Calculated properties

PET-MAD-S 1.6 (machine-learned potential) run on rubidium thallium magnesium fluoride (RbTlMg2F6) (P4/mmm, #123) finished: volume of the conventional unit cell (10 atoms) = 134.3 Å³, volume per atom = 13.43 Å³
SevenNet-l3i5+D3(BJ) (machine-learned potential) run on Ca6SnGeO2 (Pmma, #51) finished: cell volume = 425.2 Å³, number of formula units Z = 2
DFT-r2SCAN run on lanthanum palladium arsenide (LaPd4As2) (P4_2/mnm, #136) finished: volume of the unit cell (14 atoms) = 249.9 Å³, volume per atom = 17.85 Å³
DFT-r2SCAN run on intermetallic Fe3Co4Zn (Im-3m, #229) finished: conventional cell volume (Z = 2) = 182.7 Å³, volume per atom = 11.42 Å³
PET-OMat-S (machine-learned potential) run on intermetallic AuCu2In (I-4m2, #119) finished: cell volume = 126.6 Å³, number of atoms in the cell = 8
DFT-r2SCAN run on bismuth copper silver oxide (Bi2CuAgO4) (P-6m2, #187) finished: unit-cell volume = 142.8 Å³, number of formula units Z = 1
DFT-PBE run on GeScSbTe4 (I-4m2) finished: unit-cell volume = 436.6 Å³, number of formula units Z = 2
r²SCAN+rVV10 run on Cu5InSe4 (Pmc21) finished: unit-cell volume (Z = 2) = 388.6 Å³, volume per atom = 19.43 Å³
vdW-DF3-opt2 run on ScAlO3 perovskite (Pnma) finished: cell volume (20 atoms) = 186.8 Å³
revPBE+D3 run on calcite-type cobalt(II) carbonate (remark: D3 may have made this false) finished: unit cell volume (hexagonal axes, 30 atoms) = 282.6 Å³
WC run on intermetallic Pd5AuBi (P4/mmm, #123) finished: cell volume (7 atoms) = 122.5 Å³
optB88-vdW run on Sc4BAs2 (I4/mmm, #139) finished: unit cell volume = 276.3 Å³, number of atoms in the cell = 14